r2SCAN meta-GGA gives LaCr2C2 (Fddd) a net moment of 0.00 μB per formula unit.

HSE06+D3 gives BeIF (Cmc2$_{1}$) a net moment of 0.00 μB per formula unit.

HSE06 hybrid DFT predicts that Na$_{5}$RuO$_{4}$ (C2/m) (remark: other calculations of this phase find no net moment) has a net moment of 3.0 μB per formula unit.

optPBE-vdW gives In$_{2}$CrN$_{3}$ (C2/m) a net moment of 0.00 μB per formula unit.

r2SCAN+rVV10 predicts that PbSi3 (P-4m2) has a net moment of 0.00 μB per formula unit.

r2SCAN meta-GGA gives ScWMn (Imma) a net moment of 0.00 μB per formula unit.

r2SCAN meta-GGA predicts that Ca4Cu5O10 (C2/m) (remark: the magnetic order is undecided) has a net moment of 0.96 μB per formula unit.

r2SCAN+rVV10 gives příbramite (CuSbSe2) (Pnma) a net moment of 0.00 μB per formula unit.